With HISS+SOC, we obtain for In4PAs2Sb (R3m) a unit cell volume (hexagonal axes) of 688.0 Å³, a number of formula units Z of 3 and a volume per atom of 28.67 Å³.
Calculations on CoRh (P63/mmc) with r²SCAN yield a unit cell volume (4 atoms) of 50.52 Å³ and a volume per atom of 12.63 Å³.
With SevenNet-0 (machine-learned potential), we obtain for TiO2 (P3_221) a unit cell volume of 181.2 Å³ and a number of formula units Z of 3.
Calculations on ScTaIr2Sb2 (Pmn2_1) with r²SCAN yield a unit cell volume of 244.5 Å³ and a number of formula units Z of 2.
With DFT-LDA, we obtain for GaVO4 (Pnc2) a unit cell volume (12 atoms) of 114.5 Å³.
With MACE-MPA-0 (machine-learned potential), we obtain for Na2LiRhH6 (P-3m1) a unit cell volume (Z = 1) of 120.3 Å³ and a volume per atom of 12.03 Å³.
Calculations on SnGe3 (R3m) with GGA-PBE yield a unit cell volume (hexagonal axes) of 323.4 Å³ and a number of formula units Z of 3.
Calculations on ScLaNi4 (F-43m) with vdW-DF2 yield a unit cell volume (24 atoms) of 397.9 Å³.
Calculations on SrLaMnSbO6 (Pc) with r2SCAN+U yield a unit cell volume (20 atoms) of 265.4 Å³.
With HSE, we obtain for Ta3Sn (Cmmm) a unit cell volume of 148.1 Å³ and a number of atoms in the cell of 8.
With DFT-LDA, we obtain for Sr2HfZrO6 (P4/mmm) a unit cell volume of 135.9 Å³ and a number of formula units Z of 1.
Calculations on Sc3PtGa2Al3 (P-62m) with PET-OMat-S (machine-learned potential) yield a unit cell volume (9 atoms) of 161.2 Å³.
With r2SCAN+rVV10, we obtain for Mg2Fe2Se5 (C2/m) a unit cell volume (18 atoms) of 416.9 Å³ and a volume per atom of 23.16 Å³.
Calculations on Rb6PuO6 (R-3) with r²SCAN yield a unit cell volume (hexagonal axes) of 839.7 Å³, a number of atoms in the cell of 39 and a volume per atom of 21.53 Å³.
With r²SCAN, we obtain for ScPd2ZnAl2 (P-3m1) a unit cell volume (Z = 1) of 95.76 Å³.
Calculations on BaAlSi (P2_13) with r²SCAN yield a unit cell volume (Z = 4) of 336.8 Å³.